Calculated properties

At the r²SCAN level, orthorhombic Fe5Co6Zn (Immm) shows a m(Zn) of -0.09 μ_B.
At the PBEsol+DMFT level, tetragonal dipalladium silicide (I4/mmm) shows a calculated bandgap energy of 0.00 eV. Experimentally, Pd2Si (P-62m) has a band gap of 0 eV (a metal, no gap).
According to PET-OMat-S (machine-learned potential), hexagonal ZrNi2In3 (P6/mmm) has a formation enthalpy of 0.00 eV atom⁻¹.
According to r²SCAN, orthorhombic BaLuAgTe3 (Cmcm) has an atomic volume of 32.0 Å3/atom.
At the r2SCAN+rVV10 level, RbCuInCl6 (C2) shows an effective valence band density of states (300 K) of 7.1e+20 cm⁻³, an energy separation to the next valence band of the same spin of 0.55 eV and an absolute energy difference between the majority- and minority-spin VBMs of 0.10 eV.
According to HSE06, Ge on Y's site next to interstitial H in cubic Y2O3 (Ia-3) (remark: some electrons of Ge_Y–H_i(-4) may be the host's own) has an E(2-/4-) - E_VBM of 5.50 eV and an E_CBM - E(2-/4-) of 0.16 eV.
At the r²SCAN level, tetragonal Ti3Au4Al (I4/mmm) shows an average Bader charge of Ti of 1.45 e, an average Bader charge of Au of -1.52 e and an average Bader charge of Al of 1.70 e.
At the r2SCAN with HSE06 band edges level, a germanium-for-phosphorus substitution (Ge_P) in orthorhombic sodium monophosphide (P212121) (site at 0.15 0.18 0.12, multiplicity 4, Wyckoff letter a) shows an E_ZPL (electron capture, initial charge 0) of 0.90 eV, a Franck–Condon shift for electron capture at charge 0 of 0.23 eV, a ⟨ħω⟩ (e⁻ capture, initial q = 0) of 23 meV, a lower limit on the Huang–Rhys factor for electron capture by a center of charge 0 of 9.8, a classical electron capture barrier ΔEb (initial charge 0) of 0.51 eV and a luminescence band maximum for radiative capture of an electron by the defect with charge 0 of 0.68 eV.
At the r²SCAN level, the (221) facet of orthorhombic Y3AlS6 (Cmc21) shows a surface energy of 0.62 J/m^2.
At the r²SCAN level, rhombohedral BaPtAuIn (R3m) shows a real permittivity ε′ at 633 nm of -6.8 and an ε2 at 633 nm of 8.4.
At the HSE06 level, Pd5Ag2Te (I4mm) (-2.4% uniaxial strain along [001]) shows an electronic density of states near the Fermi level (within about 0.2 eV) of 0.253 states/eV per atom, a strain-induced change in total energy of 2.810 meV per atom and a longitudinal stress in uniaxial tension (+) or compression (−) of -2.422 GPa.
According to r²SCAN, the Mössbauer hyperfine parameters of 193Ir in orthorhombic Ru3Ir5 (Pmm2) has an average Mössbauer isomer shift (IS) referenced to iridium metal of 0.24 mm/s.
According to HSE06, the (001) facet of zeta-Fe2N-type CV2 (5.0-Å-thick slab) has an electronic density of states near the Fermi level (within about 0.2 eV) of 0.245 states/eV per atom.
According to r2SCAN+SOC, conduction-band electrons in tetragonal calcium molybdenum oxide (I41/amd) has a thermoelectric power at room temperature and a carrier density of 1e+18 cm⁻³ of -520 μV K⁻¹, a thermoelectric power at room temperature and a carrier density of 1e+19 cm⁻³ of -323 μV K⁻¹, a thermoelectric power at room temperature and a carrier density of 1e+20 cm⁻³ of -144 μV K⁻¹ and a thermoelectric power at room temperature and a carrier density of 1e+21 cm⁻³ of -38 μV K⁻¹.
At the r2SCAN+rVV10 level, trigonal CsCaYBr6 (P-31c) shows a B/G of 2.66, a longitudinal sound velocity of 2.18 km s⁻¹, a transverse acoustic velocity of 1.09 km s⁻¹, a mean sound velocity vm of 1.22 km s⁻¹, a Debye characteristic temperature of 106 K and a κph,min of 0.21 W/m-K.
At the r²SCAN level, rhombohedral Y2In3N5 (R-3m) shows an atomic volume of 13.4 Å3/atom.
According to HSE06+D3, orthorhombic SbAsS3 (Pnma) has a formation enthalpy of -0.19 eV atom⁻¹.
According to r2SCAN+rVV10, cubic Cs8BeZr6Br20 (Fm-3m) has a shortest Be–Zr distance of 2.39 Å, a shortest Zr–Br distance of 2.75 Å and a shortest Cs–Br distance of 3.28 Å.
According to r2SCAN+rVV10, monoclinic BaPtAuSb2 (P21/m) has a λ at the reflectance dip of 610 nm and a R_min at the reflectivity dip of 41 %.
According to r2SCAN+rVV10, monoclinic C11H15N3O2 (C2/c) has a me* (DOS) of 8.2 m₀, a conduction-band effective DOS at room temperature of 5.9e+20 cm⁻³, an energy difference between the first and second conduction bands of 0.33 eV, a hole eff. mass of 2.6 m₀, a valence band DOS mass of 2.4 m₀ and an effective valence band density of states (300 K) of 9.6e+19 cm⁻³.
At the r²SCAN level, cubic Ca3CdF8 (Pm-3m) shows a formation enthalpy of -3.81 eV atom⁻¹.
According to LDA, SrO (Pm-3m) has a me* of 0.47 m₀. In the lab, SrO (Fm-3m) shows an electron mass of 0.77 m_e (polaron, Hall mobility).
At the r²SCAN level, rhombohedral Ir4ZnAl3 (R-3m) shows an electronic density of states at the Fermi level N(EF) of 0.13 per eV per atom.
At the r²SCAN level, tetragonal Ca2LaGeN (P4/mmm) shows a magnitude of CQ(La) of 140 MHz, a maximum lanthanum nuclear quadrupole resonance (NQR) frequency of 30.0 MHz, an electric field gradient Vzz at Ge of 1.86 ×10²¹ V/m², a Ge-site field-gradient asymmetry parameter of 0.00, a magnitude of CQ(Ge) of 8.82 MHz and a maximum germanium nuclear quadrupole resonance (NQR) frequency of 1.47 MHz.